Compound & Space group & Functional & Result \\
\hline
Cl$_2$Mn & C2/m, No. 12 & optB88-vdW & volume of the unit cell (6 atoms) 135.0 Å³; volume per atom 22.51 Å³ \\
Cs$_4$Ga$_{24}$RbTh$_{10}$ & Pmm2, No. 25 & r2SCAN+rVV10 & volume of the unit cell 1127 Å³; number of atoms in the cell 39; volume per atom 28.89 Å³ \\
Y2Si2O7 & Fd-3m & MACE-MPA-0 (machine-learned potential) & volume of the unit cell 916.8 Å³; number of formula units Z 8 \\
Hf$_2$ReRh & Fm$\bar{3}$m, No. 225 & DFT (r2SCAN) & volume of the unit cell 274.6 Å³; number of atoms in the cell 16; volume per atom 17.16 Å³ \\
Li$_2$PdSn & F$\bar{4}$3m, No. 216 & DFT (r2SCAN) & volume of the unit cell (Z = 4) 254.2 Å³ \\
Cu$_2$InTe$_2$ & I4/mmm, No. 139 & r2SCAN+rVV10 & volume of the unit cell 233.5 Å³; number of atoms in the cell 10; volume per atom 23.35 Å³ \\
Ir$_4$Ni$_5$ & I4/mmm, No. 139 & DFT (r2SCAN) & volume of the unit cell 222.1 Å³; number of formula units Z 2; volume per atom 12.34 Å³ \\
C$_3$Ge$_2$Zr & Imm2, No. 44 & DFT-PBEsol & volume of the unit cell 160.0 Å³; number of atoms in the cell 12; volume per atom 13.33 Å³ \\
Sr3Mg4Y & P4/mmm & hybrid DFT (HSE06) & volume of the unit cell (8 atoms) 277.4 Å³ \\
antiperovskite AsMg$_3$N & Pm$\bar{3}$m, No. 221 & DFT (LDA) & volume of the unit cell 73.25 Å³; number of formula units Z 1 \\
As$_2$TeZn & R3m, No. 160 & PBEsol+D3 & volume of the unit cell (hexagonal axes, Z = 3) 286.2 Å³ \\
Ag$_2$CaGe$_2$ & I4/mmm, No. 139 & DFT-PBEsol & volume of the unit cell (10 atoms) 198.4 Å³; volume per atom 19.84 Å³ \\
cubic NaO$_3$Ta & Pm$\bar{3}$m, No. 221 & MACE-MPA-0+D3(BJ) (machine-learned potential) & volume of the unit cell 62.30 Å³; number of atoms in the cell 5 \\
Hf$_2$OsZn & P4/mmm, No. 123 & DFT (r2SCAN) & volume of the unit cell (Z = 2) 138.6 Å³ \\
ClCsFRb & P4mm, No. 99 & vdW-DF-cx & volume of the unit cell (Z = 1) 134.4 Å³; volume per atom 33.61 Å³ \\
Cd$_4$SSe$_3$ & Pmm2, No. 25 & DFT-PBEsol & volume of the unit cell 217.8 Å³; number of formula units Z 1 \\
As$_2$SrTl$_2$ & R$\bar{3}$m, No. 166 & DFT (LDA) & volume of the unit cell (hexagonal axes) 432.7 Å³; number of formula units Z 3 \\
CsSe$_2$Y & P$\bar{3}$m1, No. 164 & DFT (r2SCAN) & volume of the unit cell 131.8 Å³; number of formula units Z 1 \\
Bi$_2$CaMgRb$_2$ & P$\bar{4}$m2, No. 115 & DFT (LDA) & volume of the unit cell (6 atoms) 216.7 Å³; volume per atom 36.12 Å³ \\
LiZr2N3 & P-3m1 & DFT (r2SCAN) & volume of the unit cell 71.34 Å³; number of formula units Z 1 \\
CaCu3Si2 & P63/mmc & SevenNet-0 (machine-learned potential) & volume of the unit cell (Z = 2) 188.7 Å³; volume per atom 15.72 Å³ \\
Eu$_3$O$_4$Sr & Pm$\bar{3}$m, No. 221 & PET-OMat-S (machine-learned potential) & volume of the unit cell 133.8 Å³; number of atoms in the cell 8 \\
AlGaIn2O4 & #149 & MACE-MPA-0 (machine-learned potential) & volume of the unit cell 310.4 Å³; number of atoms in the cell 24 \\
CN$_3$Nb$_4$ & Cmmm, No. 65 & MS0 & volume of the unit cell (16 atoms) 173.4 Å³ \\